aluminum silicide Al6Si5 (space group R-3c), +2% [0001] uniaxial strain, lateral dimensions fixed by MVS -> electron effective mass 0.49 electron masses
KTlHgSnTe4 (space group I222) by PBEsol -> electron effective mass 0.19 electron masses